Computed values

Compound  Space group  Method  Remark  Result
Sr3ZrFeRuO9  #156  HSE06  another spin order may be lower  magnetic moment per formula unit 4.00 μB
WMoTe4  #51  r2SCAN+D4  -  net moment per formula unit 0.00 μB
Be2Al4GeSiN8  #1  r2SCAN  -  net moment per formula unit 0.00 μB
Ti2SiSb  P63/mmc  r2SCAN  -  total magnetic moment 0.00 μB/formula unit
SnGeO4  #109  r2SCAN  -  magnetic moment per formula unit 0.00 μB
MnFePtCo  #99  PBE  another spin order may be lower  total magnetic moment 8.62 μB/formula unit
EuCu4As2  R-3m  r2SCAN  -  net magnetic moment 6.87 μB per formula unit
orthorhombic copper germanate  -  PBEsol+D3(BJ)  not the ground state  net moment m per formula unit 0.61 μ_B
CdI2-type iron(II) bromide  -  HSE06  other calculations of this phase find no net moment  net magnetic moment 4.00 μB per formula unit
cubic calcium hexafluorozirconate  #225  HSE06  -  magnetic moment 0.00 μB/formula unit
Dy3Se4  #220  r2SCAN  4f moments left out  magnetic moment 0.00 μB/formula unit
Mg2ZnV2O8  #82  HSE06  -  net magnetic moment 0.00 μB per formula unit
Mg3ZnTe4  #215  r2SCAN  -  total magnetic moment per formula unit 0.00 μB
CaMnInO4  #5  r2SCAN+U+rVV10  -  net magnetic moment 0.00 μB per formula unit
Co4Pd3Ni3  P3m1  HSE06  another spin order may be lower  total spin moment per formula unit 11.23 μB
calcite-type iron borate  #167  HSE06  -  net moment m per formula unit 0.00 μ_B
NaZr2VF11  #12  r2SCAN+U  -  net magnetic moment 0.00 μB per formula unit
Gd3As2Bi  P-3m1  HISS  another spin order may be lower  net magnetic moment 21.02 μB per formula unit
Fe2B  I4/mcm  rSCAN  -  total magnetic moment per formula unit 4.68 μB
SrRu2Si2  I4/mmm  r2SCAN  -  magnetic moment per formula unit 0.00 μB
Hf3Cr2C2N3  #107  MS1  another spin order may be lower  total spin moment 5.61 μB per formula unit
CdZnP4  #76  r2SCAN  -  total magnetic moment 0.00 μB per formula unit
Fe7O8  #71  r2SCAN+U  -  magnetic moment 6.0 μB/formula unit
Tl7InO12  #148  r2SCAN  -  total spin moment 0.00 μB per formula unit
La2NiRuO6  R-3  r2SCAN  -  net magnetic moment 0.00 μB per formula unit
GaAl3SbAs3  #25  HSE06  -  total magnetic moment 0.00 μB/formula unit
Li2Ca2Pd2H  P-4m2  r2SCAN  -  total spin moment 0.00 μB/formula unit
LaBiZnO4  #15  r2SCAN+rVV10  -  total magnetic moment per formula unit 0.00 μB
TaIr  #51  r2SCAN  -  magnetic moment per formula unit 0.00 μB
Ca2BeWN4  I-4  r2SCAN+rVV10  -  magnetic moment per formula unit 0.00 μB
lead iron tantalate (Pb2FeTaO6)  #123  RPBE  other calculations of this phase find no net moment  magnetic moment 4.35 μB/formula unit
HfMnP2  P-3m1  r2SCAN  the magnetic order is undecided  net moment per formula unit 3.98 μB